crystal; space group; method; volume [Å³ per atom]
tetragonal MnGaAl2; I4/mmm; r²SCAN; 14.6
tetragonal Zr2Cu2Ag2InAl; P-4m2; MACE-MPA-0 (machine-learned potential); 17.5
rhombohedral BaNb2O3(PO4)2; R-3c; r²SCAN; 13.8
Cu3GeSe2S2; C2; r²SCAN; 19.4